Computed values

At the MS0 level, NiCo3Ta2Si6 (space group R3m) shows a theoretical band gap of 0.00 eV.

According to hybrid DFT (HSE06), KMgCdInSe2S2 (space group C2) has a theoretical band gap of 2.44 eV.